DFT results

Within Meep, on r2SCAN, As3Ni5Sr in No. 63 is found to have an extinction ratio of the wire-grid polariser at a wavelength of 193 nm of 27.5 dB and a wire-grid transmittance T at λ = 193 nm of 28 %.
Within Meep, on r2SCAN with the gap of HSE06, Ca2TeBr2 in R3m is found to have an extinction ratio of the wire-grid polariser at a wavelength of 193 nm of 34.2 dB and a wire-grid transmittance T at λ = 193 nm of 26 %.
Within Meep, on r2SCAN with the gap of HSE06, LaLuO3 in Pnma is found to have an extinction ratio of the wire-grid polariser at a wavelength of 193 nm of 1.5 dB and a wire-grid transmittance T at λ = 193 nm of 84 %.